Computed values

At the r²SCAN level, orthorhombic AgY3N (space group Imma, orthorhombic) shows a volume per atom of 21.7 A^3/atom.
According to rVV10, monoclinic MnPtSe4 (space group P2/m, monoclinic) (remark: not the ground state) has a volume per atom of 21.6 A^3/atom.
At the SevenNet-0 (machine-learned potential) level, rhombohedral InRbO2 (space group R-3m, rhombohedral) shows a volume per atom of 16.2 A^3/atom.
According to LDA, tetragonal CdBeSe2 (space group I-42d, tetragonal) has a volume per atom of 21.0 A^3/atom.